Within r2SCAN+D3(BJ), N₂Te₃O in Cc, #9 is found to have a conventional cell volume of 482.9 Å³, a number of atoms in the cell of 24 and a volume per atom of 20.12 Å³.
BaCaLa₂O₅ in Immm, #71 was studied in r²SCAN, where its conventional cell volume (Z = 2) equals 311.0 Å³ and its volume per atom equals 17.28 Å³.
Ga₃BNAs₃ in Cm, #8 was studied in LDA, where its conventional cell volume equals 273.7 Å³, its number of formula units Z equals 2 and its volume per atom equals 17.11 Å³.
Pb₂Bi₄Sb₂Te₁₁ in R3̄m, #166 was studied in r²SCAN, where its conventional cell volume (hexagonal axes, Z = 3) equals 2024 Å³.
Within PBEsol, RuNiGe₂ in P2₁, #4 is found to have a conventional cell volume (Z = 2) of 106.0 Å³ and a volume per atom of 13.26 Å³.
Re₃Ir in Pm3̄m, #221 was studied in BEEF-vdW, where its conventional cell volume equals 59.17 Å³ and its number of atoms in the cell equals 4.
Within PET-OMat-S (machine-learned potential), Al₇P₅As₂ in R3m, #160 is found to have a conventional cell volume (hexagonal axes, Z = 3) of 907.4 Å³.
Ge was studied in MS1, where its conventional cell volume (8 atoms) equals 183.0 Å³ and its volume per atom equals 22.87 Å³.
Ti₄RuPd in P4/mmm, #123 was studied in HSE06, where its conventional cell volume equals 92.38 Å³ and its number of atoms in the cell equals 6.
Within PET-OMAD-S (machine-learned potential), KScSe2 in P-3m1 is found to have a conventional cell volume of 102.3 Å³ and a number of atoms in the cell of 4.
Nb2SnSe6 in P-3m1 was studied in r2SCAN+D3(BJ), where its conventional cell volume equals 210.3 Å³ and its number of formula units Z equals 1.
Within PBEsol, Sr2ZnN2O8 in C2/m is found to have a conventional cell volume (26 atoms) of 335.6 Å³.
Within r²SCAN, MgHfCd₂ in P4/mmm, #123 is found to have a conventional cell volume of 82.58 Å³ and a number of formula units Z of 1.
Within r2SCAN+rVV10, Pa₃Au₄Zn₂ in C2/m, #12 is found to have a conventional cell volume (18 atoms) of 360.7 Å³.
Ba3MgGe2 in Ibam was studied in PBEsol, where its conventional cell volume (24 atoms) equals 805.9 Å³ and its volume per atom equals 33.58 Å³.
ordered In₀.₅Ga₀.₅P₀.₇₅As₀.₂₅ in Fmm2, #42 was studied in HISS, where its conventional cell volume equals 739.5 Å³ and its number of atoms in the cell equals 32.
YScGe in P4/nmm was studied in vdW-DF3-opt2, where its conventional cell volume equals 135.6 Å³ and its number of formula units Z equals 2.
Within PET-OMat-S (machine-learned potential), TiRu in P4/nmm, #129 is found to have a conventional cell volume (4 atoms) of 60.31 Å³.
Within optB88-vdW, β-SiC is found to have a conventional cell volume of 83.80 Å³, a number of formula units Z of 4 and a volume per atom of 10.48 Å³.
Within PBEsol, TiWTaC3 in C2 is found to have a conventional cell volume (Z = 2) of 124.2 Å³ and a volume per atom of 10.35 Å³.
Pr₂CoRuO₆ in P2₁/c, #14 was studied in r2SCAN+U, where its conventional cell volume (Z = 2) equals 247.4 Å³.
Within PBEsol, VNbS₄ in Cmmm, #65 is found to have a conventional cell volume of 218.7 Å³ and a number of atoms in the cell of 12.
NbCu3 in P4/nmm was studied in PBEsol, where its conventional cell volume equals 103.7 Å³, its number of atoms in the cell equals 8 and its volume per atom equals 12.96 Å³.
antifluorite Cu₂Se was studied in PBE+D4, where its conventional cell volume equals 190.7 Å³ and its number of atoms in the cell equals 12.